* Lu(CH3ON)2(HCO2)3 (space group C2): DFT-r2SCAN elastic constant (C46) 0.9 GPa
* Ga2Au4CuSr (space group R-3m): DFT-r2SCAN elastic constant (C11) 137 GPa, elastic constant (C12) 79.1 GPa, elastic constant (C13) 54.6 GPa, elastic constant (C33) 93.9 GPa, elastic constant (C44) 14.9 GPa, elastic constant (C14) -7.9 GPa